We ran rev-vdW-DF2 on trigonal TaSn₂S₃Se₃ in P3m1 and found that its unit cell volume is 209.9 Å³ and its number of atoms in the cell is 9.